rhombohedral CdGaSbTe (R3m) was studied in r²SCAN+SOC (remark: The undoped crystal's own electrons and holes change the coefficient by 10 μV/K or more up to 10¹⁸ per cm³ at 300 K, up to 10¹⁹ at 600 K and up to 10¹⁹ at 900 K, and the second set's often at heavier doping and lower temperature too. Those values, of which some even have their sign reversed, hang on the gap, and on giving electrons and holes the same relaxation time. r2SCAN usually makes a gap too narrow. HSE06 gives these bands a gap of 0.41 eV), where its Seebeck coefficient S (undoped, DOS scattering, 300 K) equals -192 μV K⁻¹, its Seebeck coefficient S (undoped, DOS scattering, 600 K) equals -101 μV K⁻¹ and its Seebeck coefficient S (undoped, DOS scattering, 900 K) equals -74 μV K⁻¹.
La3Ir2Cu3 (Cmcm) was studied in r²SCAN, where its optical absorption per unit volume of a small spherical particle in water between 400 and 700 nm equals 14 μm²/μm³ and its optical absorption per unit volume of a small spherical particle in water between 700 and 1350 nm equals 5.5 μm²/μm³.